{"compound": "HfPtPd₂", "space_group": "Cmcm", "method": "r²SCAN", "unit-cell volume [Å³]": 254.4, "number of formula units Z": 4}
{"compound": "wolframite-type MgWO₄", "space_group": "P2/c", "method": "r²SCAN", "unit cell volume (12 atoms) [Å³]": 131.2}
{"compound": "rock-salt HfN", "space_group": "Fm-3m", "method": "LAK", "conventional cell volume (Z = 4) [Å³]": 93.90, "volume per atom [Å³]": 11.74}
{"compound": "SrMgZnGa2", "space_group": "I-4m2", "method": "r²SCAN", "unit-cell volume (10 atoms) [Å³]": 219.0, "volume per atom [Å³]": 21.90}
{"compound": "GaAlP2", "space_group": "P-4m2", "method": "LDA", "volume of the unit cell [Å³]": 79.46, "number of formula units Z": 1}
{"compound": "Rb2AsOF5", "space_group": "I4mm", "method": "SevenNet-l3i5 (machine-learned potential)", "unit-cell volume [Å³]": 342.5, "number of atoms in the cell": 18}
{"compound": "Cd5Zn2O7", "space_group": "C2/m", "method": "SevenNet-l3i5 (machine-learned potential)", "conventional cell volume (28 atoms) [Å³]": 356.1, "volume per atom [Å³]": 12.72}
{"compound": "CaCd₃O₄", "space_group": "Cmmm", "method": "HSE", "volume of the unit cell (16 atoms) [Å³]": 210.8}